First-principles data

MgSnAsP (R3m, #160) by DFT-r2SCAN -> conventional cell volume (hexagonal axes) 250.9 Å³, number of formula units Z 3